compound; symmetry; functional; remark; result
CaCu7O12; Im-3, No. 204; r2SCAN; -; "mean Bader charge (Ca) 1.62 e; mean Bader charge (Cu) 1.41 e; mean Bader charge (O) -0.96 e"
LaMgAu4Al2; R-3m, No. 166; r2SCAN; -; "plasma frequency 5.32 eV; rms Fermi velocity 7.29 ×10⁵ m/s; resistivity times mean free path 13.5 ×10⁻¹⁶ Ω m²; lowest plasma frequency 3.99 eV; highest plasma frequency 5.87 eV; resistivity times mean free path along best axis 11.5 ×10⁻¹⁶ Ω m²"
ZrPtAgIn; F-43m, No. 216; r2SCAN; -; "colour CIELAB (L*) 73; colour CIELAB (a*) 0.00; colour CIELAB (b*) -2; colour CIELAB (C*) 2"
AgSbTe; C2/m, No. 12; rev-vdW-DF2; -; "surface energy of the lowest termination of the easiest face 0.18 J/m²; work function of the lowest termination of the easiest face 4.61 eV"
dihafnium silicide; I4/mcm, No. 140; r2SCAN; -; "field gradient Vzz (Hf) -5.85 ×10²¹ V/m²; field gradient's asymmetry (Hf) 0.44; quadrupole coupling size (Hf) 477 MHz; highest NQR line (Hf) 100 MHz; field gradient Vzz (Si) 4.33 ×10²¹ V/m²; field gradient's asymmetry (Si) 0.00"
Pt4ZnIn2Ga; Fmm2, No. 42; HSE06; -; calculated band gap 0.0 eV
Zr2RhGa8; P4/mmm; r2SCAN; -; "interband ε2 (0.5 eV) 52; interband ε2 (0.75 eV) 48; interband ε2 (1 eV) 39; interband ε2 (1.25 eV) 34; interband ε2 (1.5 eV) 23; interband ε2 (2 eV) 21"
CsLiAc2Se4; Cmcm, No. 63; r²SCAN+rVV10; -; "mean Bader charge (Cs) 0.79 e; mean Bader charge (Li) 0.88 e; mean Bader charge (Ac) 2.00 e; mean Bader charge (Se) -1.42 e"
Li7PaO6; P1, No. 1; r2SCAN; -; "field gradient Vzz (Pa) 25.9 ×10²¹ V/m²; field gradient's asymmetry (Pa) 0.63"
trigonal silica (01-11) grown on silver hexafluorotantalate (102); -; r²SCAN+rVV10; -; shortest distance across 1.58 Å
Mn3OF5; C2/m, No. 12; r²SCAN+U and HSE06; -; static dielectric constant 8
BeSnAsP; Cc, No. 9; r2SCAN; -; "shear modulus 50.8 GPa; Young's modulus 124 GPa; Poisson ratio 0.22; density 4.61 g/cm³; hydrostatic bulk modulus 73.2 GPa; universal anisotropy index 0.34"
Sc2Pt4InAl; P-3m1; r2SCAN; -; "field gradient Vzz (Sc) -1.88 ×10²¹ V/m²; field gradient's asymmetry (Sc) 0.00; quadrupole coupling size (Sc) 10.0 MHz; highest NQR line (Sc) 2.14 MHz; field gradient Vzz (In) 15.4 ×10²¹ V/m²; field gradient's asymmetry (In) 0.00"
K2ReH9; P-62m; r2SCAN; signs depend on the cell's orientation; electrons' part of the Pockels coefficient (r11) 0.04 pm/V
Ge3Te4; R-3m, No. 166; PET-OMat-S (machine-learned potential); doubtful: it includes the strain energy of another functional's geometry; formation energy 0.0 eV per atom
C12H16N2; P2_1/c, No. 14; r²SCAN + SOC; -; r2SCAN gap with the coupling 5.86 eV